Calculated properties

HfPd9Ag2 in P4/mmm
functional: r2SCAN
resistivity–mean free path product along the worst axis: 14.5 ×10⁻¹⁶ Ω m²

TaPt3Cu intermetallic in C2/c
functional: r2SCAN
resistivity–mean free path product along the worst axis: 24.7 ×10⁻¹⁶ Ω m²

La6Zn5Sb in Cmmm
functional: r2SCAN
resistivity–mean free path product along the worst axis: 31.2 ×10⁻¹⁶ Ω m²

LaPt2In intermetallic in Amm2
functional: r2SCAN
resistivity–mean free path product along the worst axis: 87.1 ×10⁻¹⁶ Ω m²

PtAuBi4 in P21/c
functional: r2SCAN+rVV10
resistivity–mean free path product along the worst axis: 18.4 ×10⁻¹⁶ Ω m²

Ca2NbPt4Ge3 (calcium niobium platinum germanide) in P-4m2
functional: r2SCAN
resistivity–mean free path product along the worst axis: 28.3 ×10⁻¹⁶ Ω m²

Rh2PdAl3 intermetallic in P4/mmm
functional: r2SCAN
resistivity–mean free path product along the worst axis: 18.1 ×10⁻¹⁶ Ω m²

Ir11Zn6B6 (iridium zinc boride) in Pmmm
functional: r2SCAN
resistivity–mean free path product along the worst axis: 39.8 ×10⁻¹⁶ Ω m²

BaSrIn4 in P-6m2
functional: r2SCAN
resistivity–mean free path product along the worst axis: 435 ×10⁻¹⁶ Ω m²

Y6Te5S in C2/m
functional: r2SCAN+rVV10
resistivity–mean free path product along the worst axis: 161 ×10⁻¹⁶ Ω m²

Fe2Ru2Ir5 in C2/m
functional: r2SCAN
resistivity–mean free path product along the worst axis: 16.1 ×10⁻¹⁶ Ω m²

CaSc3S4 (calcium scandium sulfide) in Cmmm
functional: r2SCAN
resistivity–mean free path product along the worst axis: 14.2 ×10⁻¹⁶ Ω m²